Simulation summary

GdMg2 (Fd-3m, No. 227) was studied in DFT (PBE), where its unit cell volume equals 637.4 Å³ and its number of formula units Z equals 8.
Within GFN1-xTB (tight binding), SnGe2 (Imma, No. 74) is found to have a unit cell volume (Z = 4) of 320.2 Å³ and a volume per atom of 26.68 Å³.
Within r2SCAN+rVV10, NbRh (Pmma, No. 51) is found to have a unit cell volume (4 atoms) of 62.34 Å³.
lutetium orthoniobate (Cmcm, No. 63) was studied in DFT (PBEsol), where its unit cell volume equals 370.5 Å³, its number of formula units Z equals 4 and its volume per atom equals 15.44 Å³.